LaRhPb [P-62m] | r2SCAN | total magnetic moment per formula unit 0.00 μB
CsMgH3 [R-3m] | r2SCAN | total spin moment 0.00 μB per formula unit
lithium antimonate [R-3] | PBE | magnetic moment 0.00 μB/formula unit
Rh2O3(II)-type aluminum oxide | r2SCAN | total moment μ_tot 0.00 μB per formula unit
Ti3BO [Cmcm] | r2SCAN | net moment per formula unit 0.00 μB
LaPt3P [P4/nmm] | r2SCAN | total magnetic moment 0.00 μB per formula unit
EuZn7V16O48 [C2/m] | r2SCAN (remark: the magnetic order is undecided) | magnetic moment 7.00 μB/formula unit
In2VO4(AsO4) [Amm2] | B3LYP | total spin moment 0.00 μB/formula unit
In2WN2 [P-3m1] | r2SCAN | net moment 0.00 μB/formula unit
Mg2PbMnO6 [R3] | HSE06 (remark: another spin order may be lower) | total moment μ_tot 3.0 μB per formula unit
Li2GeSe3 [Cmc2_1] | r²SCAN+rVV10 | net moment per formula unit 0.00 μB
petedunnite (CaZnSi2O6) [C2/c] | HSEsol | magnetic moment 0.00 μB per formula unit
BaAuTeF [Cmce] | r²SCAN+rVV10 | total magnetic moment 0.00 μB per formula unit
BaSrHfZrO6 [F-43m] | PBE0 | net moment 0.00 μB/formula unit
SrGa2GeN4 [Cc] | r2SCAN | net magnetic moment per f.u. 0.00 Bohr magnetons
NiSbF8 [C2/m] | r²SCAN+U | magnetic moment 1.0 μB/formula unit
Zr2SnSe6 [P-31m] | r²SCAN+rVV10 | total spin moment 0.00 μB per formula unit
NaYSi2N4 [I-4] | r2SCAN | magnetic moment per formula unit 0.00 μB
TiNb3Fe4Al16 [P4/mmm] | PBEsol (remark: the magnetic order is undecided) | magnetic moment 3.82 μB/formula unit
NiPdSi [P-62m] | PBEsol | magnetic moment 0.00 μB/formula unit
CaCu3Ga2 [Cmmm] | PBEsol | magnetic moment 0.00 μB per formula unit
Fe5Al3 [Im-3m] | LDA (VWN) | net moment 5.91 μB/formula unit
hexagonal CrH [P63/mmc] | OFR2 | total magnetic moment 0.00 μB/formula unit
V2Se2BrCl [Pm] | r²SCAN+D3(BJ) (remark: another spin order may be lower) | total spin moment per formula unit 4.00 μB
CuMg12Zn3Te16 [I-43m] | r²SCAN+rVV10 | net magnetic moment per f.u. 0.92 Bohr magnetons
K3Ba3VAs4 [P6_3mc] | r2SCAN | net magnetic moment 2.00 μB per formula unit
PrPtPdMg [P6_3mc] | PBEsol (remark: another spin order may be lower) | net magnetic moment per f.u. 2.14 Bohr magnetons
PtFeCo5Ni [Immm] | PBEsol (remark: another spin order may be lower) | net magnetic moment 11.88 μB/formula unit
In2GaTiBr6 [P-1] | r²SCAN+U+rVV10 | total moment μ_tot 1.0 μB per formula unit
TlP6Cl [Pc] | LDA | total magnetic moment 0.00 μB/formula unit
CoNi5Cu5ZnH6 [Pmmm] | r2SCAN | total spin moment 0.00 μB per formula unit
CaVC [P-1] | r2SCAN | magnetic moment 0.0 μB per formula unit